{"compound": "zinc blende MgTe", "method": "G0W0 from r²SCAN (with r²SCAN's spin-orbit coupling added)", "theoretical Eg^dir (G0W0+SOC) [eV]": 3.93, "theoretical Eg,dir − Eg (G0W0+SOC) [eV]": 0.00}